When a neutral missing Mg atom (VMg) (site 3 of 3) in monoclinic Mg$_3$Cd$_5$Te$_8$ [Pm] (supercell size: 32 atoms, reference: pure elements) is calculated with TM (remark: doubtful: it includes the strain energy of another functional's geometry), the defect formation enthalpy ΔH$_f$ is 3.77 eV.

We ran HSE03 on rhombohedral BaAu$_3$Si [R3m] and found that its calculated E$_{gap}$ is 0.00 eV.

When moganite-type aluminum orthophosphate is calculated with r2SCAN, the electron polaron coupling constant α is 1.96, the polaron binding energy E$_{pol}$ (electron) is 175 meV, the electron polaron mass is 0.74 m_e, the Fröhlich α (holes) is 8.15 and the average energy of the polar longitudinal-optic modes is 87 meV.

When Ti15Mn8Co8Ga [F-43m] (double counting: fixed, bands: pbesol, kelvin: 600) is calculated with PBEsol+DMFT at 600 K with a fixed double counting, the smaller of the magnetic-ion shares of the valence and conduction band edge states in DMFT, taken as 0 when no gap exists or a wide band sets it is 0.00 %.

We ran HSE06 on monoclinic RbTl$_2$SF [P2$_1$/m] and found that its calculated E$_{gap}$ is 1.91 eV.

When tetragonal FeTi$_2$Si$_2$ [P4/mbm] is calculated with r2SCAN, the DOS near E$_F$ (about ±0.2 eV) is 0.444 states/eV per atom, the near-E$_F$ spin polarization is -19.72 % and the largest local spin magnetic moment μ$_{spin}$ is 2.273 Bohr magnetons.

We ran r2SCAN on Sn on the Si site (SnSi) in cubic CrMnIrSi [F$\bar{4}$3m] (1-in-8 replacement) and found that its DOS near E$_F$ (about ±0.4 eV) is 0.362 states/eV per atom, its near-E$_F$ spin polarization is 53.93 %, its net magnetic moment of the simulation cell (spin only) is 64 Bohr magnetons and its largest local spin magnetic moment μ$_{spin}$ is 4.004 Bohr magnetons.

We ran SevenNet-l3i5 (machine-learned potential) on orthorhombic VRh$_5$(010) [Cmmm] (film thickness 16.9 Å) and found that its γ$_{surf}$ is 1.76 J/m².

We ran r2SCAN on perovskite NaSbO3 [Pnma] and found that its conduction-band effective mass along a is 0.45 m_e, its electron effective mass m$_e$* along the b direction is 0.48 m_e and its electron mass parallel to the c-axis is 0.55 m_e.

When monoclinic RuBiSb [P2$_1$/c] is calculated with HSE06, the calculated smallest direct band-gap energy E$_g$,dir is 0.59 eV, the calculated energy gap including spin-orbit interaction is 0.44 eV and the calculated SOC-corrected minimum direct gap is 0.69 eV.

When orthorhombic AgCu$_5$S$_4$ [Pmmn] is calculated with HSE06, the calculated E$_{gap}$ is 0.00 eV.

We ran r2SCAN on monoclinic Ba$_2$CuMoO$_6$ [C2/m] and found that its ratio of bulk modulus to shear modulus is 2.34, its longitudinal elastic wave velocity (v$_l$) is 5.18 km/s, its transverse wave speed c$_T$ is 2.71 km/s, its average acoustic velocity is 3.03 km/s, its Debye temperature θ$_D$ is 376 K and its amorphous limit of the lattice thermal conductivity is 1.0 W m-1 K-1.